According to r²SCAN+rVV10, Ag2SnSbSe4 (I4/mmm) has an interband ε2 (0.5 eV) of 60, an interband ε2 (0.75 eV) of 36, an interband ε2 (1 eV) of 30, an interband ε2 (1.25 eV) of 28, an interband ε2 (1.5 eV) of 26 and an interband ε2 (2 eV) of 19.

According to DFT-r2SCAN, Sr₂MgAg₃Ga₄ (P4̄m2) has an interband ε2 (0.5 eV) of 75, an interband ε2 (0.75 eV) of 41, an interband ε2 (1 eV) of 28, an interband ε2 (1.25 eV) of 21, an interband ε2 (1.5 eV) of 18 and an interband ε2 (2 eV) of 9.1.

At the DFT-r2SCAN level, TiRhPtCu (F-43m) shows an interband ε2 (0.5 eV) of 55, an interband ε2 (0.75 eV) of 60, an interband ε2 (1 eV) of 60, an interband ε2 (1.25 eV) of 42, an interband ε2 (1.5 eV) of 25 and an interband ε2 (2 eV) of 19.

According to DFT-r2SCAN, Ca₂MgSbN (P4/mmm) has an interband ε2 (3 eV) of 8.3 and an interband ε2 (5 eV) of 12.